## V9S8 (space group P1), at 300 K
r²SCAN results
median phonon MFP for thermal transport: 63 nm
κ-weighted median phonon speed: 3.3 km/s
median heat-carrier lifetime: 17 ps

## Cr1 S1 Sb1 (space group P2₁3), calculated at 600 K
r²SCAN results
median phonon MFP for thermal transport: 53 nm
κ-weighted median phonon speed: 2.7 km/s
median heat-carrier lifetime: 18 ps

## ZnTiF6 (space group R-3), at 300 K
r²SCAN results
median phonon MFP for thermal transport: 9.0 nm
κ-weighted median phonon speed: 2.7 km/s
median heat-carrier lifetime: 3.3 ps

## O11 P3 Ru1 Si1 (space group R3̄c), calculated at 300 K
r²SCAN results
median phonon MFP for thermal transport: 45 nm
κ-weighted median phonon speed: 3.4 km/s
median heat-carrier lifetime: 15 ps

## Zn3MnTe4 (space group P-43m), at 600 K
r2SCAN+rVV10 results
median phonon MFP for thermal transport: 100 nm
κ-weighted median phonon speed: 2.0 km/s
median heat-carrier lifetime: 58 ps

## As2 Mn1 O8 Zr1 (space group I4̄m2), calculated at 600 K
r2SCAN+U results
median phonon MFP for thermal transport: 11 nm
κ-weighted median phonon speed: 3.3 km/s
median heat-carrier lifetime: 2.8 ps

## Cs2 Li2 Te4 Th1 (space group C2/m), calculated at 300 K
r2SCAN+rVV10 results
median phonon MFP for thermal transport: 17 nm
κ-weighted median phonon speed: 1.4 km/s
median heat-carrier lifetime: 12 ps

## Ca2Mn2O2SeS (space group Cm), at 300 K
r²SCAN results
median phonon MFP for thermal transport: 31 nm
κ-weighted median phonon speed: 2.5 km/s
median heat-carrier lifetime: 11 ps

## Al2 As4 Ca3 (space group Pnnm), calculated at 300 K
r²SCAN results
median phonon MFP for thermal transport: 24 nm
κ-weighted median phonon speed: 2.5 km/s
median heat-carrier lifetime: 9.8 ps

## KErS2 (space group R-3m), at 300 K
r2SCAN+rVV10 results
median phonon MFP for thermal transport: 28 nm
κ-weighted median phonon speed: 2.3 km/s
median heat-carrier lifetime: 12 ps

## Ga1 Ir2 Sb1 Ta2 (space group I4̄2d), calculated at 600 K
r²SCAN results
median phonon MFP for thermal transport: 36 nm
κ-weighted median phonon speed: 2.4 km/s
median heat-carrier lifetime: 13 ps

## Al1 As3 Ca3 (space group Pnma), calculated at 300 K
r²SCAN results
median phonon MFP for thermal transport: 16 nm
κ-weighted median phonon speed: 2.3 km/s
median heat-carrier lifetime: 6.7 ps

## ε-gallium monoselenide, calculated at 600 K
r2SCAN+rVV10 results
median phonon MFP for thermal transport: 63 nm
κ-weighted median phonon speed: 2.2 km/s
median heat-carrier lifetime: 22 ps

## Ga6 O14 Sr5 (space group P2₁/c), calculated at 300 K
r²SCAN results
median phonon MFP for thermal transport: 10 nm
κ-weighted median phonon speed: 2.3 km/s
median heat-carrier lifetime: 4.6 ps

## half-Heusler YPdBi (space group F-43m), at 600 K
r²SCAN results
median phonon MFP for thermal transport: 23 nm
κ-weighted median phonon speed: 2.0 km/s
median heat-carrier lifetime: 8.3 ps